Simulation summary

amorphous Hf2Si2O5N2, C on N's site, mean over sites; HSE06 hybrid DFT (remark: this method missed its lab check in oxides; a learned potential made the glass); unrelaxed charge transition level from E_VBM, 0 → -1 in the 0 geometry: 2.89 eV; E_c − E_vert(0→-1): 1.50 eV; unrelaxed charge transition level from E_VBM, -1 → 0 in the -1 geometry: 0.66 eV; E_c − E_vert(-1→0): 3.72 eV
a-Nb2O5, zirconium-on-niobium substitution, site-averaged; HSE06 hybrid DFT (remark: this method missed its lab check; a learned potential made the glass); unrelaxed charge transition level from E_VBM, 0 → -1 in the 0 geometry: 2.86 eV; E_c − E_vert(0→-1): 1.45 eV
a-SiO2, native oxygen interstitial, site-averaged; HSE06 hybrid DFT (remark: this method missed its lab check; a learned potential made the glass; HSE06 spreads holes too much in silica); unrelaxed charge transition level from E_VBM, +1 → 0 in the +1 geometry: 2.95 eV; E_c − E_vert(+1→0): 4.54 eV; unrelaxed charge transition level from E_VBM, -1 → 0 in the -1 geometry: 0.96 eV; E_c − E_vert(-1→0): 6.54 eV; unrelaxed charge transition level from E_VBM, -2 → -1 in the -2 geometry: 2.41 eV; E_c − E_vert(-2→-1): 5.09 eV
amorphous In2O3, interstitial Cu, mean over sites; HSE06 hybrid DFT (remark: this method missed its lab check; a learned potential made the glass); unrelaxed charge transition level from E_VBM, +3 → +2 in the +3 geometry: 1.68 eV; E_c − E_vert(+3→+2): 0.44 eV; unrelaxed charge transition level from E_VBM, +1 → +2 in the +1 geometry: 0.41 eV; E_c − E_vert(+1→+2): 1.71 eV